Simulation summary

- TbMo6S8 in R-3: DFT-r2SCAN cell volume (hexagonal axes, Z = 3) 819.0 Å³
- Y6Te3Se2 in R-3m: r2SCAN+rVV10 unit cell volume (hexagonal axes) 918.7 Å³, number of atoms in the cell 33
- monoclinic K2ZrF6 in C2/c: r2SCAN+SOC conventional cell volume 517.1 Å³, number of atoms in the cell 36
- orthorhombic NaCuS2 in Pnnm: r2SCAN+rVV10 cell volume 153.8 Å³, number of formula units Z 2
- orthorhombic Ti6CoCu5 in Cmm2: MACE-MPA-0 (machine-learned potential) volume of the conventional unit cell 342.5 Å³, number of formula units Z 2
- hexagonal TaFeGa in P-62m: DFT-r2SCAN cell volume V 128.0 Å³, number of formula units Z 3, volume per atom 14.22 Å³
- orthorhombic ordered NiSe0.5S0.5 in Pbcm: r2SCAN+rVV10 unit cell volume (16 atoms) 238.1 Å³
- orthorhombic Zn2AsN3 in Cmc21: DFT-r2SCAN volume of the conventional unit cell (Z = 4) 277.0 Å³
- B2 ScRu in Pm-3m: HSE06+D3 unit-cell volume 30.82 Å³, number of formula units Z 1, volume per atom 15.41 Å³
- monoclinic Rh3Ni4 in C2/m: PET-OMat-S (machine-learned potential) unit-cell volume 172.0 Å³, number of atoms in the cell 14
- trigonal BaSi2 in P-3m1: DFT-PBEsol unit cell volume (3 atoms) 73.31 Å³
- trigonal Mo2S2SeTe in P3m1: r2SCAN+rVV10 unit-cell volume 245.0 Å³, number of formula units Z 2
- Cs2LiBiCl6 in Fm-3m: r2SCAN+rVV10 volume of the unit cell (40 atoms) 1157 Å³
- rock-salt SrTe in Fm-3m: DFT (LDA) cell volume V (8 atoms) 279.8 Å³
- trigonal WTiS2Se2 in P3m1: r2SCAN+rVV10 unit-cell volume 119.9 Å³, number of atoms in the cell 6
- orthorhombic YFeO3 in Pnma: r2SCAN+rVV10 unit cell volume 247.6 Å³, number of formula units Z 4
- triclinic Y2Si2O7 in P-1: r2SCAN+rVV10 conventional cell volume 264.2 Å³, number of formula units Z 2, volume per atom 12.01 Å³
- orthorhombic Bi2TeO6 in Cmce: DFT-r2SCAN volume of the conventional unit cell 482.6 Å³, number of atoms in the cell 36
- monoclinic Ba8BiV15O40(SeO3)8 in Pm: DFT-r2SCAN conventional cell volume 1379 Å³, number of atoms in the cell 96
- 3C-SiC in F-43m: PET-MAD-S 1.6+D3(BJ) (machine-learned potential) unit cell volume 81.87 Å³, number of atoms in the cell 8
- rutile-type NiF2: DFT-PBEsol (remark: doubtful) cell volume V (6 atoms) 63.91 Å³
- rhombohedral ordered Ga1.5In0.5S3 in R3: DFT-r2SCAN volume of the conventional unit cell (hexagonal axes, 30 atoms) 575.6 Å³
- orthorhombic Hf2TiSiGe in Pmc21: SCAN+rVV10 unit cell volume (10 atoms) 171.4 Å³
- cubic Cs2AgInCl6: rev-vdW-DF2 conventional cell volume (Z = 4) 1150 Å³
- rhombohedral SrMg2Bi2O8 in R-3: MACE-MPA-0 (machine-learned potential) volume of the unit cell (hexagonal axes) 576.4 Å³, number of atoms in the cell 39, volume per atom 14.78 Å³
- tetragonal WTeO6 in P4mm: DFT-PBEsol unit cell volume 109.6 Å³, number of formula units Z 1
- Sc2(BO3)F3 in P321: DFT-HSE06 unit cell volume 101.8 Å³, number of formula units Z 1
- Rb4Hf2(O2)F10 in Immm: r2SCAN+rVV10 volume of the conventional unit cell 681.1 Å³, number of formula units Z 2
- monoclinic CaCuSbTe3 in P21/m: r2SCAN+rVV10 conventional cell volume 347.4 Å³, number of atoms in the cell 12
- monoclinic Hf3ZrS8 in P2/m: DFT-r2SCAN unit cell volume 266.1 Å³, number of formula units Z 1
- tetragonal HfZr3Ag2 in P4mm: DFT-HSE06 unit cell volume 127.6 Å³, number of formula units Z 1
- NaRbBi2S4 in C2: PBEsol+D3(BJ) conventional cell volume 411.3 Å³, number of formula units Z 2